La3YSn2 (Ibam, orthorhombic) by r²SCAN → energy above hull 26 meV/atom, cohesive energy 4.47 eV/atom, states at Fermi level 0.69 per eV per atom, unenhanced Sommerfeld coefficient 9.78 mJ/(mol K²), density 6.13 g/cm³, formation energy with spin-orbit coupling -0.732 eV/atom
Ba3Rh4Zn2 (C2/m, monoclinic) by r²SCAN → energy above hull 9 meV/atom, cohesive energy 3.76 eV/atom, states at Fermi level 0.34 per eV per atom, unenhanced Sommerfeld coefficient 7.11 mJ/(mol K²), density 7.37 g/cm³
CuV2Te4 (Fd-3m, cubic) by r2SCAN+rVV10 → energy above hull 63 meV/atom, cohesive energy 3.84 eV/atom, states at Fermi level 0.52 per eV per atom, unenhanced Sommerfeld coefficient 8.54 mJ/(mol K²), density 6.43 g/cm³, formation energy with spin-orbit coupling -0.402 eV/atom
Hf2TaMn3 (P6_3/mmc, hexagonal) by r²SCAN → energy above hull 12 meV/atom, cohesive energy 5.19 eV/atom, states at Fermi level 0.75 per eV per atom, unenhanced Sommerfeld coefficient 10.56 mJ/(mol K²), density 11.67 g/cm³, formation energy with spin-orbit coupling -0.140 eV/atom
ordered W0.5Mo0.5Si2 (P4/mmm, tetragonal) by r²SCAN → energy above hull 0.0 meV/atom, cohesive energy 5.77 eV/atom, states at Fermi level 0.07 per eV per atom, unenhanced Sommerfeld coefficient 0.48 mJ/(mol K²), density 8.11 g/cm³, formation energy with spin-orbit coupling -0.380 eV/atom
TiCrAl6 (P4/mmm) by r²SCAN → energy above hull 9 meV/atom, cohesive energy 4.03 eV/atom, states at Fermi level 0.35 per eV per atom, unenhanced Sommerfeld coefficient 6.64 mJ/(mol K²), density 3.59 g/cm³
La3Ir2In3 (C2/m, monoclinic) by r²SCAN → energy above hull 24 meV/atom, cohesive energy 4.89 eV/atom, states at Fermi level 0.46 per eV per atom, unenhanced Sommerfeld coefficient 8.72 mJ/(mol K²), density 9.01 g/cm³, formation energy with spin-orbit coupling -0.726 eV/atom
IrPd3As8 (R-3, rhombohedral) by r²SCAN → energy above hull 15 meV/atom, cohesive energy 3.91 eV/atom, states at Fermi level 0.37 per eV per atom, unenhanced Sommerfeld coefficient 10.6 mJ/(mol K²), density 8.49 g/cm³, formation energy with spin-orbit coupling -0.381 eV/atom
Sr2Y2Sn2O (I4/mmm, tetragonal) by r²SCAN → energy above hull 0.0 meV/atom, cohesive energy 4.60 eV/atom, states at Fermi level 0.06 per eV per atom, unenhanced Sommerfeld coefficient 1.05 mJ/(mol K²), density 5.10 g/cm³, formation energy with spin-orbit coupling -1.579 eV/atom
CaAgAuGa2 (Imm2, orthorhombic) by r²SCAN → energy above hull 63 meV/atom, cohesive energy 3.26 eV/atom, states at Fermi level 0.47 per eV per atom, unenhanced Sommerfeld coefficient 5.55 mJ/(mol K²), density 7.84 g/cm³, formation energy with spin-orbit coupling -0.458 eV/atom
MnNi2Pt (I-4m2, tetragonal) by r²SCAN → energy above hull 84 meV/atom, cohesive energy 4.85 eV/atom, states at Fermi level 1.16 per eV per atom, unenhanced Sommerfeld coefficient 10.88 mJ/(mol K²), density 12.17 g/cm³, formation energy with spin-orbit coupling -0.294 eV/atom
Sc3MnNi2 (P4/mmm) by r²SCAN → energy above hull 36 meV/atom, cohesive energy 4.42 eV/atom, states at Fermi level 0.64 per eV per atom, unenhanced Sommerfeld coefficient 9.06 mJ/(mol K²), density 5.05 g/cm³
MoCrMnGa (F-43m, cubic) by r²SCAN → energy above hull 176 meV/atom, cohesive energy 3.77 eV/atom, states at Fermi level 0.87 per eV per atom, unenhanced Sommerfeld coefficient 8.24 mJ/(mol K²), density 7.84 g/cm³
MgCu4As2 (P4_2/mnm, tetragonal) by r²SCAN → energy above hull 58 meV/atom, cohesive energy 3.43 eV/atom, states at Fermi level 0.16 per eV per atom, unenhanced Sommerfeld coefficient 2.66 mJ/(mol K²), density 6.87 g/cm³
TaV2Ga2 (C2/m, monoclinic) by r²SCAN → energy above hull 101 meV/atom, cohesive energy 4.81 eV/atom, states at Fermi level 0.50 per eV per atom, unenhanced Sommerfeld coefficient 5.90 mJ/(mol K²), density 9.47 g/cm³, formation energy with spin-orbit coupling -0.215 eV/atom
BaPt2Ga2 (P4/nmm, tetragonal) by r²SCAN → energy above hull 48 meV/atom, cohesive energy 4.69 eV/atom, states at Fermi level 0.48 per eV per atom, unenhanced Sommerfeld coefficient 5.70 mJ/(mol K²), density 10.54 g/cm³, formation energy with spin-orbit coupling -0.842 eV/atom
NbCoIrAl (F-43m, cubic) by r²SCAN → energy above hull 0.0 meV/atom, cohesive energy 6.14 eV/atom, states at Fermi level 0.05 per eV per atom, unenhanced Sommerfeld coefficient 0.48 mJ/(mol K²), density 10.71 g/cm³, formation energy with spin-orbit coupling -0.672 eV/atom
Ag2CoF6 (P42/mnm) by r2SCAN+U → energy above hull 24 meV/atom, states at Fermi level 0.40 per eV per atom, unenhanced Sommerfeld coefficient 8.55 mJ/(mol K²), density 5.16 g/cm³
Pt5Ag7 (Pm) by r²SCAN → energy above hull 33 meV/atom, cohesive energy 4.08 eV/atom, states at Fermi level 0.40 per eV per atom, unenhanced Sommerfeld coefficient 11.4 mJ/(mol K²), density 14.72 g/cm³, formation energy with spin-orbit coupling -0.022 eV/atom
Y3Zn2Ga7 (Cmmm, orthorhombic) by r²SCAN → energy above hull 63 meV/atom, cohesive energy 3.48 eV/atom, states at Fermi level 0.37 per eV per atom, unenhanced Sommerfeld coefficient 10.6 mJ/(mol K²), density 6.40 g/cm³
CsEuMgSe3 (Cmcm, orthorhombic) by r2SCAN+rVV10 → energy above hull 54 meV/atom, cohesive energy 3.85 eV/atom, states at Fermi level 0.41 per eV per atom, unenhanced Sommerfeld coefficient 5.76 mJ/(mol K²), density 4.69 g/cm³
YMgIr (P-62m, hexagonal) by r²SCAN → energy above hull 8 meV/atom, cohesive energy 5.02 eV/atom, states at Fermi level 0.43 per eV per atom, unenhanced Sommerfeld coefficient 3.03 mJ/(mol K²), density 8.27 g/cm³, formation energy with spin-orbit coupling -0.681 eV/atom
SrLaMg2Ru (P4/mmm) by r²SCAN → energy above hull 68 meV/atom, cohesive energy 3.20 eV/atom, states at Fermi level 0.71 per eV per atom, unenhanced Sommerfeld coefficient 8.40 mJ/(mol K²), density 4.24 g/cm³
Ba8Zn2In3 (P2/m) by r²SCAN → energy above hull 83 meV/atom, cohesive energy 2.32 eV/atom, states at Fermi level 0.67 per eV per atom, unenhanced Sommerfeld coefficient 20.5 mJ/(mol K²), density 4.86 g/cm³